Calculated properties

## Bi2Si3O9 (space group P63/m)
DFT-HSE06 results
mean atomic volume: 14.1 Å^3/atom

## aluminium monosulfide (space group P-3m1)
rev-vdW-DF2 results
mean atomic volume: 21.9 Å^3/atom

## Sc2Mo4Al3C3 (space group C2/c)
DFT-r2SCAN results
mean atomic volume: 14.2 Å^3/atom

## InZn2Zr3 (space group P4/mmm)
DFT-r2SCAN results
mean atomic volume: 19.5 Å^3/atom